Simulation summary

Within r²SCAN, the diamond(111)/Hf3Si2 interface is found to have an interfacial energy per unit area (γ_int) of 3.35 J/m².
Within r²SCAN, the GaP(110)/HfGe interface is found to have an interfacial energy per unit area (γ_int) of -0.15 J/m².
Ca on ZnO(0001) was studied in r²SCAN, where its interfacial energy per unit area (γ_int) equals -7.99 J/m².
the SiGe(110)/In interface was studied in r²SCAN, where its interfacial energy per unit area (γ_int) equals 0.480 J/m².
Within r²SCAN, the GaN(0001)/HfGe2 interface is found to have an interfacial energy per unit area (γ_int) of 0.67 J/m².
the CdSe(0001)/Pd2Si interface was studied in r²SCAN, where its interfacial energy per unit area (γ_int) equals 1.15 J/m².
Within r²SCAN, the BP(110)/Zr2Rh interface is found to have an interfacial energy per unit area (γ_int) of -0.45 J/m².
Within r²SCAN, CoSi2 on BAs(001) is found to have an interfacial energy per unit area (γ_int) of 1.62 J/m².
Within r²SCAN, the diamond(111)/VNi2 interface is found to have an interfacial energy per unit area (γ_int) of 3.14 J/m².
the GaAs(001)/YGa6 interface was studied in r²SCAN, where its interfacial energy per unit area (γ_int) equals 0.27 J/m².
HfRh3 on ZnO(000-1) was studied in r²SCAN, where its interfacial energy per unit area (γ_int) equals -0.65 J/m².
the Si(111)/SrSi interface was studied in r²SCAN, where its interfacial energy per unit area (γ_int) equals 0.49 J/m².
Within r²SCAN, the Ga2AsSb(110)/LaSi interface is found to have an interfacial energy per unit area (γ_int) of -0.621 J/m².
Within r²SCAN, Mg on CdSe(000-1) is found to have an interfacial energy per unit area (γ_int) of -1.14 J/m².
Within r²SCAN, the Si(001)/C49-TiSi2 interface, with Ba segregation is found to have an interfacial energy per unit area (γ_int) of 1.37 J/m².
Within r²SCAN, the Si(001)/Ru2Si interface, with S segregation is found to have an interfacial energy per unit area (γ_int) of -0.25 J/m².
the Si(111)/YTe interface was studied in r²SCAN, where its interfacial energy per unit area (γ_int) equals 0.43 J/m².
the InAlAs2(001)/YB2 interface was studied in r²SCAN, where its interfacial energy per unit area (γ_int) equals 0.28 J/m².
Within r²SCAN, the 6H-SiC(0001)/Ta2C interface is found to have an interfacial energy per unit area (γ_int) of 1.37 J/m².
Within r²SCAN, NiSi on Si(001), with segregated Ag is found to have an interfacial energy per unit area (γ_int) of 1.44 J/m².
the GaN(0001)/NbSi2 interface was studied in r²SCAN, where its interfacial energy per unit area (γ_int) equals 1.45 J/m².
the c-BN(001)/ErAu interface was studied in r²SCAN, where its interfacial energy per unit area (γ_int) equals 2.23 J/m².
Within r²SCAN, the H-terminated diamond(110)/TiSi interface is found to have an interfacial energy per unit area (γ_int) of 1.36 J/m².
Within r²SCAN, the AlN(0001)/RhO2 interface is found to have an interfacial energy per unit area (γ_int) of -4.94 J/m².